Calculated properties

GdReB4 (space group Pbam)
functional: r2SCAN
E_hull: 0.0 meV/atom
atomisation energy per atom: 6.66 eV atom⁻¹
N(EF): 0.25 per eV per atom
unrenormalised electronic heat capacity coefficient: 3.48 mJ/(mol K²)
ρ: 10.2 g/cm3
formation energy E_f calculated with spin–orbit coupling (SOC): -0.597 eV atom⁻¹

YPd15Sn4 (space group P4/mmm)
functional: r2SCAN
E_hull: 2 meV/atom
atomisation energy per atom: 4.51 eV atom⁻¹
N(EF): 0.13 per eV per atom
unrenormalised electronic heat capacity coefficient: 6.2 mJ/(mol K²)
ρ: 11.04 g/cm3
formation energy E_f calculated with spin–orbit coupling (SOC): -0.569 eV atom⁻¹